{"formula": "La2Cu2Al3", "sg": "C2/m", "xc": "r2SCAN meta-GGA", "mean Bader charge (La) [e]": 1.16, "mean Bader charge (Cu) [e]": -1.72, "mean Bader charge (Al) [e]": 0.38}
{"formula": "RbKV2Br8", "sg": "R-3, no. 148", "xc": "r2SCAN+U+rVV10 shifted to the HSE06 gap", "refractive index at 589 nm (across c)": 1.84, "refractive index at 589 nm (along c)": 1.83}
{"formula": "Sr2MgAu4Ge3", "sg": "P-4m2, no. 115", "xc": "r2SCAN meta-GGA", "mean interband ε2 from 800 to 2500 nm": 26}
{"formula": "V", "sg": "Im-3m", "case": "+2.25% uniaxial strain along [111]", "xc": "HSE06 hybrid DFT", "density of states within about 0.2 eV of the Fermi level [states/eV per atom]": 1.307, "mean Fermi velocity [10⁵ m/s]": 5.210, "energy relative to the unstrained cell [meV/atom]": -1.396, "uniaxial stress, positive in tension [GPa]": -0.218}
{"formula": "ZnCr2O6", "sg": "C2/m", "case": "at 300 K", "xc": "r2SCAN+U", "lattice thermal conductivity within one 100 nm grain (a) [W/(m K)]": 1.4, "lattice thermal conductivity within one 100 nm grain (b) [W/(m K)]": 2.2, "lattice thermal conductivity within one 100 nm grain (c) [W/(m K)]": 2.0}
{"formula": "Y3SbSe2", "sg": "Immm, no. 71", "xc": "r2SCAN+rVV10", "band centre from the Fermi level (filled shells, Se 4p) [eV]": -5.15}
{"formula": "FeZrTe", "sg": "F-43m", "xc": "r2SCAN meta-GGA", "vibrational free energy (50 K) [meV/atom]": 35, "vibrational free energy (100 K) [meV/atom]": 32, "vibrational free energy (200 K) [meV/atom]": 17, "vibrational free energy (298 K) [meV/atom]": -9, "vibrational free energy (600 K) [meV/atom]": -132, "vibrational free energy (1000 K) [meV/atom]": -353}
{"formula": "MgCd3Hg2Te6", "sg": "C2", "xc": "r2SCAN meta-GGA", "formation energy [eV/atom]": -0.52}
{"formula": "Pt6Si5(001) on a MoO3(100) substrate", "xc": "r2SCAN+rVV10", "shortest distance across [Å]": 1.63, "interface dipole [eV]": -1.53}
{"formula": "Zr2ON2", "sg": "P1, no. 1", "case": "aluminum-on-zirconium substitution, position 1a, x/a = 0.79, y/b = 0.32, z/c = 0.04", "xc": "HSE06 hybrid DFT", "transition level above valence band (0/-1) [eV]": 0.55, "transition level below conduction band (0/-1) [eV]": 2.10}
{"formula": "CoMnGaO4", "sg": "P4_122, no. 91", "xc": "r2SCAN+U", "largest spin moment within a sphere [μB]": 3.98, "best other order less best altermagnet [meV per magnetic atom]": -9.6}
{"formula": "Cr3SCl7", "sg": "P3m1, no. 156", "xc": "r2SCAN+U+rVV10", "magnetisation [T]": 0.44}